Simulation summary

LaYNb₂O₈ (space group C2, monoclinic), +1.5% biaxial strain parallel to (010) | DFT (PBEsol) | longest O–X distance (X = first-shell neighbor): 1.934 Å | perpendicular strain ε⊥ along the (010) normal: -1.183 %
MgCdZn₂O₄ (space group Amm2, orthorhombic), -2.4% biaxial strain parallel to (001) | DFT (PBE) | longest O–X distance (X = first-shell neighbor): 2.240 Å | perpendicular strain ε⊥ along the (001) normal: 2.376 %
LaPb2NbO6 (space group Amm2), +0.75% biaxial strain in the (001) plane | DFT (PBE) | longest O–X distance (X = first-shell neighbor): 2.760 Å | perpendicular strain ε⊥ along the (001) normal: -1.039 %